[r2SCAN+rVV10] AuKS [Cmcm]: magnitude of C_Q(S) = 20.3 MHz, highest NQR transition frequency for S = 10.2 MHz
[r2SCAN] AlZn4Ba4 [P42/n]: magnitude of C_Q(Zn) = 15.4 MHz, highest NQR transition frequency for Zn = 4.63 MHz, V_zz(Al) = 0.92 ×10²¹ V/m², η_Q(Al) = 0.00, magnitude of C_Q(Al) = 3.26 MHz, highest NQR transition frequency for Al = 0.978 MHz
[r2SCAN] SnCs2As2O6 [P-3m1]: magnitude of C_Q(O) = 5.63 MHz, highest NQR transition frequency for O = 1.54 MHz
[r2SCAN+rVV10] CrRbP2SeS6 [C2]: magnitude of C_Q(Cr) = 2.15 MHz, highest NQR transition frequency for Cr = 1.08 MHz, V_zz(P) = 2.29 ×10²¹ V/m², η_Q(P) = 0.40, V_zz(Se) = -47.3 ×10²¹ V/m², η_Q(Se) = 0.47